- rhombohedral In2PAs (R-3m, no. 166): PET-OMat-S (machine-learned potential) unit cell volume (hexagonal axes) 269.6 Å³, number of formula units Z 3
- LuSb15Br48 (Cm): HSE06+D3 unit cell volume 4013 Å³, number of atoms in the cell 128
- PdPt2AgO6 (Cmmm): AM05 unit cell volume 232.0 Å³, number of atoms in the cell 20
- Ti3N4 (Pnma): PET-OMAD-S+D3(BJ) (machine-learned potential) unit cell volume (Z = 4) 266.4 Å³
- rhombohedral Al4CuCoW2 (R-3m, no. 166): SevenNet-0 (machine-learned potential) unit cell volume (hexagonal axes, Z = 3) 341.6 Å³, volume per atom 14.23 Å³
- tetragonal Hf2Lu2O5Se2 (I4/mmm, no. 139): PBEsol unit cell volume (22 atoms) 362.9 Å³
- monoclinic Ga2AlP2Sb (Cm, no. 8): LDA unit cell volume 266.7 Å³, number of atoms in the cell 12
- tetragonal LiKO (I4/mmm, no. 139): PBE unit cell volume 487.7 Å³, number of formula units Z 8
- cubic PdPtHfY (F-43m, no. 216): PBEsol unit cell volume 305.4 Å³, number of atoms in the cell 16
- rhombohedral BaTiO3 (R3m): r2SCAN unit cell volume (hexagonal axes, Z = 3) 195.4 Å³
- rhombohedral Pb2ScLu3Te2 (R3m, no. 160): r2SCAN unit cell volume (hexagonal axes, 24 atoms) 678.5 Å³
- monoclinic CdZnCu2Pt4Sc8 (P2/m, no. 10): r2SCAN unit cell volume 287.5 Å³, number of formula units Z 1, volume per atom 17.97 Å³
- tetragonal ordered Sn0.5Ge0.5N (I-42d, no. 122): r2SCAN unit cell volume 231.2 Å³, number of atoms in the cell 16
- ZnGeAs2 (Pna21): AM05 unit cell volume (Z = 4) 360.3 Å³
- CaSc3Ag4 (P4/mmm): r2SCAN unit cell volume (Z = 1) 167.6 Å³
- BAl2N2As (P3m1): vdW-DF2 unit cell volume (12 atoms) 148.4 Å³, volume per atom 12.36 Å³
- Nb2Ni7Si5 (I4/mmm): r2SCAN unit cell volume 338.5 Å³, number of formula units Z 2
- trigonal MgSiN2 (P3m1, no. 156): r2SCAN unit cell volume 43.25 Å³, number of formula units Z 1
- B1 ZrC: HSE06 unit cell volume 103.2 Å³, number of atoms in the cell 8, volume per atom 12.90 Å³
- trigonal YbCa2Te3 (P-3m1, no. 164): r²SCAN+rVV10 unit cell volume 188.5 Å³, number of atoms in the cell 6
- monoclinic Ni3PdGeSi3 (Pm, no. 6): r2SCAN unit cell volume 104.0 Å³, number of atoms in the cell 8
- orthorhombic IrNiYb (Imma, no. 74): r2SCAN unit cell volume (Z = 4) 192.7 Å³
- tetragonal MgPb4Se5 (I4, no. 79): r2SCAN unit cell volume 559.9 Å³, number of atoms in the cell 20, volume per atom 27.99 Å³
- monoclinic ZnCdMg2O4 (C2/m, no. 12): r2SCAN unit cell volume 504.6 Å³, number of formula units Z 6
- monoclinic GaB3As2PSb (Cm, no. 8): r2SCAN unit cell volume 261.9 Å³, number of atoms in the cell 16
- monoclinic NiY (P2_1/m, no. 11): HSE06 (remark: doubtful: it relaxed to a cell whose proportions differ from the given one's by over 8%) unit cell volume (4 atoms) 80.01 Å³
- ZrTaN2 (P-3m1): LDA unit cell volume (4 atoms) 44.46 Å³, volume per atom 11.12 Å³
- tetragonal Cr5V3 (P4/mmm, no. 123): PBEsol unit cell volume 94.21 Å³, number of formula units Z 1
- ErOF (P4/nmm): r2SCAN unit cell volume 68.51 Å³, number of formula units Z 2
- orthorhombic BiAg2Ca2Sb (Pmc2_1, no. 26): HSE06 unit cell volume (12 atoms) 311.8 Å³
- ScGaSi (C2/m): r2SCAN unit cell volume 203.2 Å³, number of formula units Z 4
- tetragonal NiSrBaAsO6 (I-4m2, no. 119): PET-OMat-S (machine-learned potential) unit cell volume (Z = 2) 252.7 Å³